We ran r²SCAN on MoNNa3O3 (space group Pmn21) and found that its mean Bader charge (Na) is 0.88 e, its mean Bader charge (Mo) is 2.47 e, its mean Bader charge (O) is -1.25 e and its mean Bader charge (N) is -1.34 e.
We ran r²SCAN+rVV10 on Ba2LaInSe5 (space group Cmc21) and found that its bulk modulus is 38 GPa.
We ran r²SCAN on NiZr4 (space group C2/m) and found that its plasma frequency is 3.11 eV, its rms Fermi velocity is 2.75 ×10⁵ m/s, its resistivity times mean free path is 15.0 ×10⁻¹⁶ Ω m², its lowest plasma frequency is 2.57 eV, its highest plasma frequency is 3.39 eV and its resistivity times mean free path along best axis is 12.1 ×10⁻¹⁶ Ω m².
We ran r²SCAN with hybrid band edges on amorphous Si0.6Zn0.4O0.97N0.42 on GaN (remark: a learned potential made the glass; this method failed a lab check: barrier for electrons) and found that its electron barrier is 2.30 eV.
When AlNbO4 (space group F-43m) is calculated with GGA-PBEsol, the lowest optical phonon at the zone centre (negative if imaginary) is 49.63 cm⁻¹, the mean electronic relative permittivity is 2.314, the long-wavelength refractive index (mean over directions) is 1.521 and the birefringence (extraordinary less ordinary index) is 0.000.
We ran r²SCAN+U on NaGdZn6Ni12O32 (space group Cm) and found that its density is 5.72 g/cm³ and its energy above competing phases is 100 meV/atom.
When the (11-2) surface of Ca2MgMoO6 (space group P21/c) is calculated with GGA-PBEsol, the surface energy is 1.13 J/m2.
We ran r²SCAN with HSE06 band edges on a Sr substitutional on K (Sr_K) in scheelite-type KO4Tc (space group I41/a) (remark: further charges may be stable; Its formation energy is below zero at every Fermi level, so either the crystal takes up this defect in bulk, or a competing phase that would limit it isn't listed) and found that its unpaired electrons (charge +1) is 0.00 and its unpaired electrons (charge 0) is 1.
When the Co2Sn2Th (001) surface (space group P4/nmm) (top layer Th, then Sn) is calculated with r²SCAN, the work function is 2.50 eV.
When Bi2La4Sn (space group I-42d) is calculated with r²SCAN+rVV10, the site moments (La) is 0.19 μB and the site moments (Sn) is -0.05 μB.
When AgAl2Pd (space group Fm-3m) is calculated with GGA-PBEsol (remark: without LO-TO splitting), the highest zone-center phonon frequency is 258 cm-1.
When the zinc blende-structured BN(110)–Pt3Sn(111) interface is calculated with r²SCAN+rVV10, the spacing is 2.03 Å.
When Ag2BaS4Sn (space group I222) is calculated with r²SCAN (remark: without LO-TO splitting), the highest zone-center phonon frequency is 348 cm-1.
We ran r²SCAN+rVV10 on Fm-3m Ir2P(110) on F-43m BP(110) (remark: this method failed a lab check: work of separation) and found that its work of separation is 2.86 J/m².
When Hf4Se5Te3 (space group P3m1) is calculated with r²SCAN, the density is 7.12 g/cm³ and the energy above competing phases is 9 meV/atom.
We ran MACE-MPA-0 (machine-learned potential) on As7Ga4Sb3 (space group R3) and found that its lowest optical phonon at the zone centre (negative if imaginary) is 40.94 cm⁻¹.